Simulation summary

According to HSE06, the point defect V_C^0 (site 3 of 3) in C3CsN3NiS3 (P21/c) (supercell of 44 atoms) has a calculated widest DOS gap near the Fermi level EF of 2.052 eV, a calculated energy separation between the highest filled and lowest empty states of 2.052 eV, a total spin magnetic moment of the cell of 8 Bohr magnetons and a maximum local spin moment of 1.701 Bohr magnetons.

At the r2SCAN+rVV10 level, CdAlBiTe (R3m) shows a κ_lat along the a axis at 300 K from the phonon Boltzmann equation in r2SCAN of 6.44 W m⁻¹ K⁻¹, a κ_lat,b (300 K, BTE, r2SCAN) of 6.44 W m⁻¹ K⁻¹, a c-axis κ_lat at 300 K from first-principles Boltzmann transport (r²SCAN) of 5.74 W m⁻¹ K⁻¹, a phonon MFP at 50% of cumulative κL at 300 K from the Boltzmann transport equation with r2SCAN of 87.9 nm, a mean κ_lat at 300 K with no phonon–isotope scattering (r2SCAN phonon BTE) of 6.28 W m⁻¹ K⁻¹ and a four-phonon scattering fraction for heat-carrying modes at 300 K from the Boltzmann transport equation with r2SCAN of 26.9 %.

According to MACE-MPA-0 (machine-learned potential), AlFeMnMo (P4mm) (remark: without LO-TO splitting) has a top zone-centre optical mode of 303 cm-1.

At the HSE06 level, the point defect V_Si in chalcopyrite CdP2Si shows an E(0/+2) - E_VBM of 0.67 eV and an E_CBM - E(0/+2) of 1.34 eV.

According to r²SCAN, AgGdSSe (P21) has a volume of 23.8 Å³/atom.

According to r²SCAN, RbAu4In2 (I4/mcm) (remark: metallic, and in good metals electrons carry most of the heat) has a K/μ of 3.29, a longitudinal speed of sound of 2.87 km s⁻¹, a shear sound velocity of 1.33 km s⁻¹, a mean sound speed of 1.50 km s⁻¹, a T_Debye of 156 K and an amorphous limit of the lattice thermal conductivity of 0.37 W m⁻¹ K⁻¹.

According to r²SCAN, MoSi2N4 (R3m) has a volume of 10.6 Å³/atom.

At the r2SCAN+SOC level, BiInS3 (Pnma) shows an intrinsic S at 900 K of -453 μV/K.

At the r2SCAN+rVV10 level, SSb2Te2 (Pnma) shows a n(Sb 5s) per atom summed over filled states of 1.9, a Sb 5s-band center vs. VBM (occupied states) of -8.84 eV, a n(Sb 5p) per atom summed over filled states of 2.7, a n(Te 5s) per atom summed over filled states of 1.9, a Te 5s-band center vs. VBM (occupied states) of -10.93 eV and a n(Te 5p) per atom summed over filled states of 4.3.

According to r²SCAN, Al2LaPd3 (P6/mmm) has a Drude plasma energy ħΩ_p of 5.20 eV, a square root of the mean-square Fermi velocity of 6.16 ×10⁵ m/s, a ρλ of 12.0 ×10⁻¹⁶ Ω m², a smallest principal plasma frequency of 3.69 eV, a Drude plasma energy (maximum over directions) of 7.33 eV and a ρλ product along the best axis of 6.78 ×10⁻¹⁶ Ω m².

According to r²SCAN, LaRhSi (P21/c) has a real part of the dielectric function at 633 nm of 7.3 and an imaginary part of the dielectric constant at a wavelength of 633 nm of 21.

At the r²SCAN level, SrAl2O4 (P63) (at 300 K) shows an intragranular κ_lat along the a axis (grain size 100 nm) of 1.3 W m⁻¹ K⁻¹, a κL along b in a single 100 nm grain of 1.3 W m⁻¹ K⁻¹ and a grain-interior phonon thermal conductivity parallel to c at 100 nm grain size of 1.9 W m⁻¹ K⁻¹.

At the HSE06 level, Au2Li2SSe (C2/m) (+1% isotropic strain within the (010) plane) (remark: doubtful: two programs disagree under PBEsol) shows a calculated Eg of 1.93 eV.

At the r²SCAN level, YPu5P6 (C2/m) shows a DOS at EF with SOC of 1.11 per eV per atom.

According to r²SCAN, AgIn3Sr (Cmcm) has a 400–700 nm absorption cross section per volume of a sphere in water in the small-particle limit of 15 μm²/μm³ and a 700–1350 nm absorption cross section per volume of a sphere in water in the small-particle limit of 6.1 μm²/μm³.

At the r²SCAN level, Ba3Sr2Si2N6 (C2/c) shows a static εr of 18.9.

According to r2SCAN+SOC, electrons in Sc2(CO3)3 (I213) (remark: The electrons are so heavy that they may hop rather than move in bands, which the calculation assumes) has a 900 K Seebeck coefficient when doped to 1e+18 carriers per cubic centimeter of -897 μV/K, a 900 K Seebeck coefficient when doped to 1e+19 carriers per cubic centimeter of -698 μV/K, a 900 K Seebeck coefficient when doped to 1e+20 carriers per cubic centimeter of -500 μV/K and a 900 K Seebeck coefficient when doped to 1e+21 carriers per cubic centimeter of -301 μV/K.

According to DD-r2SCANH, Rb2SbScSe4 (P2/m) has a calculated smallest direct gap of 2.158 eV.

According to r²SCAN, Ag6BiIn (Pmm2) has a formation enthalpy of 0.02 eV atom⁻¹.

At the r2SCAN+U level, CdCo2F6 (P-31m) (at 300 K) shows a 100 × F_cubic/F_harmonic at classical thermal displacements of 23, a percent of heat-carrying phonon scattering due to four-phonon processes of 9 and a percentage of κ_lat carried by phonon coherences of 6.

According to r2SCAN+rVV10, AgNaO8Re2 (C2/m) has a calculated Eg of 2.80 eV.

At the r²SCAN level, As2O7Pb2 (C2/m) shows a calculated Eg of 2.77 eV.

At the r2SCAN+U level, Ca2Fe2O5 (Pnma) (at T = 600 K) shows a 100 × F_cubic/F_harmonic at classical thermal displacements of 25, a percent of heat-carrying phonon scattering due to four-phonon processes of 13 and a percentage of κ_lat carried by phonon coherences of 43.

According to r2SCAN+rVV10, Y8Si3Te4S (R-3m) has an average Bader charge of Y of 1.72 e, an average Bader charge of Si of -2.17 e, an average Bader charge of Te of -1.41 e and an average Bader charge of S of -1.60 e.